Computed values

r2SCAN+rVV10 run on rhombohedral FrKAt2 (R-3m) finished: ab-plane hole mass = 2.3 m0, m*h,∥c = 2.2 m0
r2SCAN run on monoclinic Cu2ZnSiSe2S2 (C2) finished: hole effective mass at 4° from the normal to the bc plane = 0.88 m0, hole effective mass at 4° from the c axis = 0.95 m0, hole effective mass along the b axis = 0.99 m0
r2SCAN+rVV10 run on SrInAs (P3m1) finished: ab-plane hole mass = 0.67 m0, m*h,∥c = 0.13 m0
r2SCAN+U run on tetragonal CoMnGaO4 (P4_122) finished: ab-plane hole mass = 9.4 m0, m*h,∥c = 1.1 m0